| Crystal | Space group | Theory | Result |
|---|---|---|---|
| aluminum indium gallium arsenide AlIn₂GaAs₄ | P4̄2m, #111 | DFT (PBEsol) | unit cell volume 202.9 Å³; number of formula units Z 1; volume per atom 25.37 Å³ |
| PdNi3 | Fm-3m | DFT (PBE) | unit cell volume (Z = 4) 195.4 Å³ |
| lutetium gallium aluminum oxide LuGaAl₂O₆ | R3, #146 | DFT (PBE) | unit-cell volume (hexagonal axes, Z = 3) 305.8 Å³; volume per atom 10.19 Å³ |
| Cd4As2Br3 | Pa-3 | BEEF-vdW | cell volume 2229 Å³; number of atoms in the cell 72 |
| Mg₄I₅Br₃ | Cm, #8 | MACE-MPA-0+D3(BJ) (machine-learned potential) | volume of the conventional unit cell 763.2 Å³; number of formula units Z 2; volume per atom 31.80 Å³ |
| beta-NiS | - | r2SCAN meta-GGA | cell volume (hexagonal axes) 249.7 Å³; number of atoms in the cell 18 |
| FeSi-type PtAl | - | DFT-LDA | cell volume V 113.0 Å³; number of formula units Z 4 |
| Ta-W-Nb-Ru compound TaWNbRu | F4̄3m, #216 | DFT-LDA | unit cell volume (16 atoms) 247.4 Å³ |
| thallium silver copper telluride Tl₂AgCuTe₂ | Pmn2₁, #31 | r2SCAN meta-GGA | unit cell volume (Z = 2) 325.3 Å³ |
| magnesium vanadium oxide MgV₂O₃ | P3̄m1, #164 | r2SCAN+rVV10 | unit cell volume (Z = 1) 57.42 Å³ |
| W₂SSe₂Te | Cm, #8 | r2SCAN+D3(BJ) | cell volume 254.8 Å³; number of formula units Z 2 |
| HfZr₂FeCu₂Al₃ | Amm2, #38 | r2SCAN meta-GGA | conventional cell volume 293.6 Å³; number of atoms in the cell 18 |
| AlPSe₄ | I4̄, #82 | DFT-LDA | volume of the unit cell 290.0 Å³; number of formula units Z 2 |
| Li4MgO3 | Pbcn | HSE06 hybrid DFT | cell volume 590.7 Å³; number of formula units Z 8; volume per atom 9.230 Å³ |
| rubidium zirconium oxide Rb₂Zr₄O₉ | R3m, #160 | r2SCAN meta-GGA | unit-cell volume (hexagonal axes) 699.3 Å³; number of formula units Z 3 |
| scandium silicide ScSi₂ | Cmcm, #63 | r2SCAN meta-GGA | cell volume V 202.1 Å³; number of formula units Z 4; volume per atom 16.84 Å³ |